Calculated properties

Formula; Space group; System; Method; Remark; Result
PdIrVO6; P-31c; -; r2SCAN + spin-orbit coupling; -; r²SCAN bandgap including SOC 0.07 eV
Au₆Sc₂Y; C2/m; -; r2SCAN; -; DOS at the Fermi level 0.44 per eV per atom
AlGa₃N₂As₂; Cmm2; -; r2SCAN; -; "cell parameter a 7.143 angstrom; unit-cell edge length b 7.206 angstrom; c-axis length 5.048 angstrom; theoretical density 5.291 g/cm^3; average nearest-neighbour interatomic distance 2.104 angstrom"
Ni₄PtFeMn₂; Cmmm; -; LDA; doubtful: it includes the strain energy of another functional's geometry; E_f 0.1 eV/atom
wurtzite CdSe; -; N_Se center; r2SCAN+rVV10 with HSE06 band edges; further charges may be stable; "ε(0/1−) − E_v 0.19 eV; E_c − ε(0/1−) 1.40 eV"
ZnPt₆Ir; C2/m; -; r2SCAN; -; Ir atomic magnetic moment μ(Ir) 0.30 Bohr magnetons
Rh₃Co₃V₂; R3̄m; superlattice with a 1 + 1 repeat; vdW-DF3-opt2; -; atomic volume 12 Å³/atom
Tl₃Pr; Pm3̄m; -; r2SCAN; -; "imaginary part of the dielectric constant due to interband transitions at 3 eV 11; imaginary part of the dielectric constant due to interband transitions at 5 eV 4.8"
HoHSe; P6̄m2; -; r2SCAN; 4f levels left out; "band gap pressure coefficient -1.0 meV/GPa; calculated dE_g/d ln V 0.09 eV; calculated logarithmic volume derivative of the minimum direct bandgap 0.47 eV; hydrostatic bulk modulus 91.8 GPa"
Mg₂SeS₃; P2₁; -; r2SCAN+rVV10; -; net magnetization 0.0 μB/atom
Pd3Ag4Au4; Amm2; -; r2SCAN; -; atomic volume 18 Å³/atom
(001) IrSrSi surface; P2₁3; slab thickness = 12.9 Å; HSEsol; -; calculated energy gap 0.0 eV